DFT results

Task: estimate the r²SCAN result for the (01-15) surface of Ca2Pd3Cu (space group R-3m).
Answer: vacuum work function 3.37 eV

Q: What does r²SCAN give for Cs$_2$PaF$_7$ (space group C2/c)?
A: The shear modulus is 13.6 GPa, the Young's modulus E is 36.1 GPa, the transverse contraction ratio is 0.33, the ρ is 5.67 g/cm³, the bulk modulus −V(∂P/∂V) is 34.9 GPa and the universal anisotropy factor A$_U$ is 0.64.

Task: estimate the r2SCAN+D3(BJ)+SOC result for a free-standing 2D crystal of ScSbSeTe$_2$ (space group C2/m) (1 layer thick).
Answer: E$_{vac}$ − E$_{VBM}$ 5.32 eV

Q: What does r²SCAN give for GeO (space group P2$_1$2$_1$2$_1$)?
A: The mean atomic volume is 15.4 A^3/atom.

Task: estimate the r²SCAN result for MnGaSn (space group I4/mmm).
Answer: C11 101 GPa, C12 45.0 GPa, C13 41.4 GPa, C33 149 GPa, C44 42.9 GPa and C66 35.3 GPa

Q: What does HSE give for a random alloy of HgS0.881Te0.119 (space group P3221)?
A: The theoretical bandgap is 1.91 eV.

Task: estimate the r²SCAN result for the (210) surface of Ca$_6$HfO$_8$ (space group Fm-3m) (terminated by HfO$_2$ (out of Ca$_2$HfO$_2$), with O beneath, from the bulk band edges).
Answer: surface EA 0.75 eV

Q: What does r2SCAN+rVV10 give for C$_6$H$_{11}$N$_7$O$_4$ (space group P-1)?
A: The electron effective mass is 4.30 m_0.